{"compound": "LiMnAs", "space_group": "F-43m", "method": "r2SCAN+rVV10", "mass density [g/cc]": 4.26, "decomposition energy ΔEd (compound minus competing phases) [meV atom⁻¹]": 52, "cohesive energy (E_coh) [eV atom⁻¹]": 3.36, "measured": "LiMnAs (LiMnP type, P4/nmm): density = 4.02 g/cm³ (measured density)"}
{"compound": "CdTiMg2", "space_group": "P4/mmm", "method": "DFT (r2SCAN)", "mass density [g/cc]": 4.433, "⟨dNN⟩ [Å]": 2.985, "lattice parameter a [Å]": 4.222, "c-axis length [Å]": 4.390, "Cd-site bond length averaged over the 12 nearest neighbours [Å]": 3.025}
{"compound": "InCrO2", "space_group": "R-3m", "method": "r2SCAN+U", "mass density [g/cc]": 6.53}
{"compound": "tetragonal Mo2B", "method": "DFT (r2SCAN)", "mass density [g/cc]": 9.24, "decomposition energy ΔEd (compound minus competing phases) [meV atom⁻¹]": 21, "cohesive energy (E_coh) [eV atom⁻¹]": 6.13, "density of states at the Fermi level [per eV per atom]": 0.66, "measured": "density = 9.1 g/cm³"}
{"compound": "InSbTe2", "space_group": "R-3m", "method": "r2SCAN+rVV10", "mass density [g/cc]": 6.52, "cohesive energy (E_coh) [eV atom⁻¹]": 2.81, "density of states at the Fermi level [per eV per atom]": 0.053}
{"compound": "RuSc2FeTe6", "space_group": "F222", "method": "r2SCAN+rVV10", "mass density [g/cc]": 6.31, "decomposition energy ΔEd (compound minus competing phases) [meV atom⁻¹]": 224, "cohesive energy (E_coh) [eV atom⁻¹]": 4.15, "density of states at the Fermi level [per eV per atom]": 0.36}
{"compound": "Ta2Te3", "space_group": "P6_3/mmc", "method": "r2SCAN+rVV10", "mass density [g/cc]": 10.02, "cohesive energy (E_coh) [eV atom⁻¹]": 5.15, "density of states at the Fermi level [per eV per atom]": 0.367}
{"compound": "RhScB", "space_group": "Cmcm", "method": "DFT (r2SCAN)", "mass density [g/cc]": 6.72, "cohesive energy (E_coh) [eV atom⁻¹]": 5.91, "density of states at the Fermi level [per eV per atom]": 0.387}
{"compound": "a-Fe78Co12Zr10", "method": "DFT (r2SCAN)", "remark": "a learned potential made the glass; some cells are partly ordered", "ρ [g/cc]": 7.66}
{"compound": "V4Nb2MoWSe16", "space_group": "Amm2", "method": "rVV10", "mass density [g/cc]": 6.186, "⟨dNN⟩ [Å]": 2.558, "lattice parameter a [Å]": 12.90, "lattice constant b [Å]": 6.813, "c-axis length [Å]": 11.81, "Se-site bond length averaged over the 3 nearest neighbours [Å]": 2.568}
{"compound": "Mg3Ge9B36C", "space_group": "R3m", "method": "DFT (PBEsol)", "mass density [g/cc]": 3.78, "decomposition energy ΔEd (compound minus competing phases) [meV atom⁻¹]": 22}
{"compound": "Zr2CO2", "space_group": "P-3m1", "method": "DFT (r2SCAN)", "mass density [g/cc]": 6.26, "cohesive energy (E_coh) [eV atom⁻¹]": 7.44}
{"compound": "Rh3ZrGe2", "space_group": "P6_3/mmc", "method": "DFT (r2SCAN)", "mass density [g/cc]": 9.87, "decomposition energy ΔEd (compound minus competing phases) [meV atom⁻¹]": -7, "cohesive energy (E_coh) [eV atom⁻¹]": 5.77, "density of states at the Fermi level [per eV per atom]": 0.29}
{"compound": "Cd2O2H2ClF", "space_group": "Pmc2_1", "method": "r2SCAN+rVV10", "mass density [g/cc]": 4.71, "decomposition energy ΔEd (compound minus competing phases) [meV atom⁻¹]": 34, "cohesive energy (E_coh) [eV atom⁻¹]": 3.40}
{"compound": "CrLaH6", "space_group": "R-3m", "method": "DFT (r2SCAN)", "remark": "not the ground state", "mass density [g/cc]": 4.259, "⟨dNN⟩ [Å]": 1.794, "lattice parameter a [Å]": 4.636, "c-axis length [Å]": 12.38, "Cr-site bond length averaged over the 6 nearest neighbours [Å]": 1.685}
{"compound": "AlMn2TiC2", "space_group": "P6_3/mmc", "method": "DFT (r2SCAN)", "mass density [g/cc]": 5.28}